Simulation summary

We ran DFT-r2SCAN on Ta2Ni3Se8 (Pbam) and found that its magnetic moment is 0.00 μB/formula unit.
We ran DFT-r2SCAN on Mn2Fe3Ge (P6_3/mmc) (remark: the magnetic order is undecided) and found that its net magnetic moment is 14.39 μB per formula unit.
We ran r2SCAN+D3 on neodymium orthoferrite (NdFeO3) (remark: in its own antiferromagnetic order; 4f moments left out) and found that its net magnetic moment is 0.00 μB/formula unit.
When SnGeMo2O8 (Imm2) is calculated with DFT-PBEsol (remark: not the ground state), the net moment per formula unit is 3.50 μB.